Simulation summary

Within r2SCAN+D3(BJ), triclinic C14H16N2O6 (P-1) is found to have a cell volume V (Z = 1) of 323.5 Å³.
Within GGA-PBEsol, rhombohedral Ti2CO (R3m) is found to have a cell volume V (hexagonal axes) of 118.0 Å³ and a number of atoms in the cell of 12.